{"compound": "silver zinc fluoride Ag6Zn3F14", "space_group": "P3, trigonal", "method": "r²SCAN", "mean net atomic charge of Ag from Bader analysis [e]": 0.98, "mean net atomic charge of Zn from Bader analysis [e]": 1.47, "mean net atomic charge of F from Bader analysis [e]": -0.73}
{"compound": "Rb2Mn2C12O12·2H2O", "space_group": "P2_1/c, monoclinic", "method": "r2SCAN+rVV10", "mean net atomic charge of Rb from Bader analysis [e]": 0.89, "mean net atomic charge of Mn from Bader analysis [e]": 1.61, "mean net atomic charge of H from Bader analysis [e]": 0.62, "mean net atomic charge of C from Bader analysis [e]": 0.87, "mean net atomic charge of O from Bader analysis [e]": -1.28}
{"compound": "In-Al compound In3Al", "space_group": "R-3m, rhombohedral", "method": "r²SCAN", "mean net atomic charge of In from Bader analysis [e]": -0.05, "mean net atomic charge of Al from Bader analysis [e]": 0.16}
{"compound": "Y11Mg9Ni4", "space_group": "Cmmm", "method": "r²SCAN", "mean net atomic charge of Y from Bader analysis [e]": 1.15, "mean net atomic charge of Ni from Bader analysis [e]": -2.66}
{"compound": "scandium zirconium titanium nitride ScZrTi2N4", "space_group": "P2/m, monoclinic", "method": "r²SCAN", "mean net atomic charge of Sc from Bader analysis [e]": 1.77, "mean net atomic charge of Zr from Bader analysis [e]": 2.05, "mean net atomic charge of Ti from Bader analysis [e]": 1.85, "mean net atomic charge of N from Bader analysis [e]": -1.88}
{"compound": "HoWO4Br", "space_group": "P-1, triclinic", "method": "r²SCAN", "mean net atomic charge of Ho from Bader analysis [e]": 2.26, "mean net atomic charge of W from Bader analysis [e]": 3.01, "mean net atomic charge of O from Bader analysis [e]": -1.14, "mean net atomic charge of Br from Bader analysis [e]": -0.70}
{"compound": "Mo-Al compound MoAl", "space_group": "Fd-3m, cubic", "method": "r²SCAN", "mean net atomic charge of Mo from Bader analysis [e]": -1.01, "mean net atomic charge of Al from Bader analysis [e]": 1.01}
{"compound": "strontium calcium titanium oxide SrCa2Ti2O7", "space_group": "I4/mmm, tetragonal", "method": "r²SCAN", "mean net atomic charge of Sr from Bader analysis [e]": 1.63, "mean net atomic charge of Ca from Bader analysis [e]": 1.60, "mean net atomic charge of Ti from Bader analysis [e]": 2.33, "mean net atomic charge of O from Bader analysis [e]": -1.35}
{"compound": "tungsten aluminum boride WAlB", "space_group": "Cmcm, orthorhombic", "method": "r²SCAN", "mean net atomic charge of W from Bader analysis [e]": -0.52, "mean net atomic charge of Al from Bader analysis [e]": 1.49, "mean net atomic charge of B from Bader analysis [e]": -0.98}
{"compound": "SrZnPoO5", "space_group": "C2/c, monoclinic", "method": "r²SCAN", "mean net atomic charge of Sr from Bader analysis [e]": 1.67, "mean net atomic charge of Zn from Bader analysis [e]": 1.35, "mean net atomic charge of Po from Bader analysis [e]": 3.01, "mean net atomic charge of O from Bader analysis [e]": -1.21}
{"compound": "barium gadolinium palladium oxide BaGd2PdO5", "space_group": "P4/mbm, tetragonal", "method": "r²SCAN", "mean net atomic charge of Ba from Bader analysis [e]": 1.54, "mean net atomic charge of Gd from Bader analysis [e]": 2.11, "mean net atomic charge of Pd from Bader analysis [e]": 0.74, "mean net atomic charge of O from Bader analysis [e]": -1.30}
{"compound": "rubidium silver fluoride Rb3Ag2F6", "space_group": "I4/mmm, tetragonal", "method": "r²SCAN", "mean net atomic charge of Rb from Bader analysis [e]": 0.90, "mean net atomic charge of Ag from Bader analysis [e]": 0.97, "mean net atomic charge of F from Bader analysis [e]": -0.77}
{"compound": "La-Co-Ru compound La6CoRu", "space_group": "R-3, rhombohedral", "method": "r²SCAN", "mean net atomic charge of La from Bader analysis [e]": 0.63, "mean net atomic charge of Co from Bader analysis [e]": -1.77, "mean net atomic charge of Ru from Bader analysis [e]": -2.04}
{"compound": "Sc-Rh-Al compound ScRh3Al2", "space_group": "P4/mmm, tetragonal", "method": "r²SCAN", "mean net atomic charge of Sc from Bader analysis [e]": 1.55, "mean net atomic charge of Rh from Bader analysis [e]": -1.83, "mean net atomic charge of Al from Bader analysis [e]": 1.97}
{"compound": "V-Mn-Al compound VMn4Al3", "space_group": "P4/mmm, tetragonal", "method": "r²SCAN", "mean net atomic charge of V from Bader analysis [e]": 0.59, "mean net atomic charge of Mn from Bader analysis [e]": -0.49, "mean net atomic charge of Al from Bader analysis [e]": 0.46}
{"compound": "Mg6IrAg5", "space_group": "Immm", "method": "r²SCAN", "mean net atomic charge of Mg from Bader analysis [e]": 1.57, "mean net atomic charge of Ir from Bader analysis [e]": -2.81, "mean net atomic charge of Ag from Bader analysis [e]": -1.32}
{"compound": "C6H12N5NaO5", "space_group": "P-1", "method": "r2SCAN+rVV10", "mean net atomic charge of Na from Bader analysis [e]": 0.89, "mean net atomic charge of C from Bader analysis [e]": 0.33, "mean net atomic charge of O from Bader analysis [e]": -1.16, "mean net atomic charge of N from Bader analysis [e]": -0.51, "mean net atomic charge of H from Bader analysis [e]": 0.46}
{"compound": "calcium nickel rhodium antimonide Ca2Ni3RhSb4", "space_group": "P-4m2, tetragonal", "method": "r²SCAN", "mean net atomic charge of Ca from Bader analysis [e]": 1.43, "mean net atomic charge of Ni from Bader analysis [e]": -0.39, "mean net atomic charge of Rh from Bader analysis [e]": -0.77, "mean net atomic charge of Sb from Bader analysis [e]": -0.23}
{"compound": "Cs2Hg2I4Br2·H2O", "space_group": "Pc, monoclinic", "method": "r2SCAN+rVV10", "mean net atomic charge of Cs from Bader analysis [e]": 0.84, "mean net atomic charge of Hg from Bader analysis [e]": 0.51, "mean net atomic charge of O from Bader analysis [e]": -1.22, "mean net atomic charge of H from Bader analysis [e]": 0.58, "mean net atomic charge of I from Bader analysis [e]": -0.36, "mean net atomic charge of Br from Bader analysis [e]": -0.60}
{"compound": "Hf6MoAl", "space_group": "I4/mmm", "method": "r²SCAN", "mean net atomic charge of Hf from Bader analysis [e]": 0.40, "mean net atomic charge of Mo from Bader analysis [e]": -1.43, "mean net atomic charge of Al from Bader analysis [e]": -0.83}
{"compound": "C19H12Cl2N2O4", "space_group": "P-1, triclinic", "method": "r2SCAN+rVV10", "mean net atomic charge of C from Bader analysis [e]": 0.17, "mean net atomic charge of H from Bader analysis [e]": 0.14, "mean net atomic charge of O from Bader analysis [e]": -0.86, "mean net atomic charge of N from Bader analysis [e]": -0.51, "mean net atomic charge of Cl from Bader analysis [e]": -0.24}
{"compound": "calcium chromium nitride Ca8Cr3N8", "space_group": "C2/m, monoclinic", "method": "r²SCAN", "mean net atomic charge of Ca from Bader analysis [e]": 1.44, "mean net atomic charge of Cr from Bader analysis [e]": 0.70, "mean net atomic charge of N from Bader analysis [e]": -1.70}
{"compound": "PaSe2I2", "space_group": "C2/m", "method": "r2SCAN+rVV10", "mean net atomic charge of Pa from Bader analysis [e]": 2.01, "mean net atomic charge of Se from Bader analysis [e]": -0.46, "mean net atomic charge of I from Bader analysis [e]": -0.54}
{"compound": "Sc-Ir-Cu compound Sc4Ir2Cu", "space_group": "R-3m, rhombohedral", "method": "r²SCAN", "mean net atomic charge of Sc from Bader analysis [e]": 1.53, "mean net atomic charge of Ir from Bader analysis [e]": -2.64, "mean net atomic charge of Cu from Bader analysis [e]": -0.83}
{"compound": "C20H8N2S4", "space_group": "P2_1/c, monoclinic", "method": "r2SCAN+rVV10", "mean net atomic charge of C from Bader analysis [e]": 0.03, "mean net atomic charge of H from Bader analysis [e]": 0.10, "mean net atomic charge of N from Bader analysis [e]": -1.27, "mean net atomic charge of S from Bader analysis [e]": 0.30}
{"compound": "Bi4As3Te", "space_group": "Pm, monoclinic", "method": "r2SCAN+rVV10", "mean net atomic charge of Bi from Bader analysis [e]": 0.59, "mean net atomic charge of As from Bader analysis [e]": -0.62, "mean net atomic charge of Te from Bader analysis [e]": -0.50}
{"compound": "praseodymium cobalt silicide PrCo9Si4", "space_group": "I4/mcm, tetragonal", "method": "r²SCAN", "mean net atomic charge of Pr from Bader analysis [e]": 1.65, "mean net atomic charge of Co from Bader analysis [e]": -0.23, "mean net atomic charge of Si from Bader analysis [e]": 0.11}
{"compound": "HfTe", "space_group": "Pnma", "method": "r²SCAN", "mean net atomic charge of Hf from Bader analysis [e]": 1.20, "mean net atomic charge of Te from Bader analysis [e]": -1.20}
{"compound": "calcium palladium fluoride CaPd2F11", "space_group": "I4/mcm, tetragonal", "method": "r²SCAN", "mean net atomic charge of Ca from Bader analysis [e]": 1.75, "mean net atomic charge of Pd from Bader analysis [e]": 2.02, "mean net atomic charge of F from Bader analysis [e]": -0.53}
{"compound": "bismuth cadmium indium bromide BiCdInBr6", "space_group": "P-31c, trigonal", "method": "r2SCAN+rVV10", "mean net atomic charge of Bi from Bader analysis [e]": 1.52, "mean net atomic charge of Cd from Bader analysis [e]": 1.09, "mean net atomic charge of In from Bader analysis [e]": 0.78, "mean net atomic charge of Br from Bader analysis [e]": -0.57}
{"compound": "Ba4Sr2La2Co4O15", "space_group": "Cc, monoclinic", "method": "r2SCAN+U", "mean net atomic charge of Ba from Bader analysis [e]": 1.56, "mean net atomic charge of Sr from Bader analysis [e]": 1.60, "mean net atomic charge of La from Bader analysis [e]": 2.11, "mean net atomic charge of Co from Bader analysis [e]": 1.55, "mean net atomic charge of O from Bader analysis [e]": -1.32}
{"compound": "magnesium rhodium germanide Mg2Rh2Ge", "space_group": "P4/mbm, tetragonal", "method": "r²SCAN", "mean net atomic charge of Mg from Bader analysis [e]": 1.57, "mean net atomic charge of Rh from Bader analysis [e]": -1.54, "mean net atomic charge of Ge from Bader analysis [e]": -0.08}